Computed values

Calculations on As4 Fe3 Ni1 (No. 11) with r2SCAN meta-GGA yield a volume of the unit cell (Z = 2) of 225.3 Å³ and a volume per atom of 14.08 Å³.

Calculations on Co1 Li1 N1 Na1 (No. 38) with r2SCAN meta-GGA yield a volume of the unit cell of 121.2 Å³ and a number of formula units Z of 2.

Calculations on CsCl-type LiPb with PET-OMat-S (machine-learned potential) yield a volume of the unit cell (Z = 1) of 45.37 Å³ and a volume per atom of 22.69 Å³.

Calculations on Cu1 Ga2 Y1 Zr2 (No. 63) with r2SCAN meta-GGA yield a volume of the unit cell (24 atoms) of 483.4 Å³.

With GGA-PBEsol, we obtain for Cr1 Mo8 (No. 139) a volume of the unit cell (Z = 2) of 268.2 Å³.

Calculations on Ca1 O6 Sn1 Zr2 (No. 25) with WC (remark: doubtful: it relaxed to a cell whose proportions differ from the given one's by over 8%) yield a volume of the unit cell of 140.8 Å³, a number of atoms in the cell of 10 and a volume per atom of 14.08 Å³.

Calculations on Ag4SbSe5 (I4/m) with r2SCAN meta-GGA yield a volume of the unit cell (20 atoms) of 434.6 Å³.

Calculations on Tl2LiCrH6 (P-3m1) with GGA-PBEsol yield a volume of the unit cell of 124.8 Å³, a number of formula units Z of 1 and a volume per atom of 12.48 Å³.

With GGA-PBEsol, we obtain for Br1 Cl2 H1 Na4 (No. 10) a volume of the unit cell of 173.5 Å³ and a number of atoms in the cell of 8.

Calculations on Au1 Cd1 Cu1 Si1 Te4 (No. 82) with N12 yield a volume of the unit cell (Z = 2) of 462.5 Å³.

With GGA-PBE, we obtain for Cs2 O3 Pb2 (No. 199) a volume of the unit cell (Z = 4) of 805.8 Å³.

Calculations on O10 Ta3 V1 (No. 8) with GGA-PBEsol yield a volume of the unit cell (28 atoms) of 488.2 Å³.

Calculations on C4 Ta1 Ti4 (No. 87) with r2SCAN meta-GGA yield a volume of the unit cell (18 atoms) of 205.9 Å³ and a volume per atom of 11.44 Å³.

With r2SCAN+U, we obtain for Ni2CoV2O8 (Cmce) a volume of the unit cell of 562.1 Å³ and a number of formula units Z of 4.

With PET-OMAD-S (machine-learned potential), we obtain for Sr3Ga2SnSi (Imm2) a volume of the unit cell (Z = 2) of 392.6 Å³.

With r2SCAN meta-GGA, we obtain for As3 Be4 Cs1 (No. 123) a volume of the unit cell of 151.2 Å³ and a number of formula units Z of 1.

With GGA-PBEsol, we obtain for Cl6 Ni1 Sr1 (No. 148) a volume of the unit cell (hexagonal axes, 24 atoms) of 561.1 Å³.

With r2SCAN meta-GGA, we obtain for beta-Li2SO4 a volume of the unit cell of 326.5 Å³ and a number of formula units Z of 4.

Calculations on C16H20Te2 (P-1) with HSE06+D3(BJ) yield a volume of the unit cell of 382.5 Å³ and a number of atoms in the cell of 38.

Calculations on MoNi2Si2 (Pbca) with r2SCAN meta-GGA yield a volume of the unit cell of 475.6 Å³ and a number of atoms in the cell of 40.

Calculations on Ba1 Cu1 Ga1 Pd1 (No. 160) with GGA-PBEsol yield a volume of the unit cell (hexagonal axes, 12 atoms) of 271.4 Å³.

With r2SCAN meta-GGA, we obtain for Cs3 Fe1 S3 (No. 189) a volume of the unit cell of 263.3 Å³ and a number of atoms in the cell of 7.

Calculations on tetrahedrite Cu12Sb4S13 with r2SCAN-L yield a volume of the unit cell (58 atoms) of 1108 Å³.

With MACE-MPA-0 (machine-learned potential), we obtain for Al2 Ga1 N1 P2 (No. 119) a volume of the unit cell (12 atoms) of 199.0 Å³ and a volume per atom of 16.59 Å³.